DFT results

Task: estimate the r²SCAN result for V3O7 (C2/c).
Answer: unit cell volume 464.0 Å³, number of formula units Z 4 and volume per atom 11.60 Å³

Task: estimate the PBE+D3(BJ) result for TaAsCl (R3m).
Answer: conventional cell volume (hexagonal axes) 173.7 Å³, number of formula units Z 3 and volume per atom 19.30 Å³

Q: What does vdW-DF3-opt2 give for cerium hexaboride (Pm3̄m, no. 221)?
A: The volume of the conventional unit cell (Z = 1) is 69.02 Å³.

Q: What does PBEsol give for NaTaO3 (Fd-3m)?
A: The volume of the conventional unit cell is 1129 Å³, the number of atoms in the cell is 80 and the volume per atom is 14.12 Å³.

Task: estimate the PET-OMat-S (machine-learned potential) result for spinel MnCr2S4 (Fd-3m) (remark: not the ground state).
Answer: volume of the unit cell (Z = 8) 1038 Å³

Task: estimate the HSE06 result for Zr₂TiV₃N₈ (Cm, no. 8).
Answer: cell volume (28 atoms) 273.4 Å³

Q: What does r²SCAN+rVV10 give for HfRu₂Se₆ (C2/m, no. 12)?
A: The unit cell volume (18 atoms) is 398.7 Å³.

Q: What does r²SCAN give for Na₂ZrGe₂O₇ (P1̄, no. 2)?
A: The unit-cell volume is 322.6 Å³, the number of formula units Z is 2 and the volume per atom is 13.44 Å³.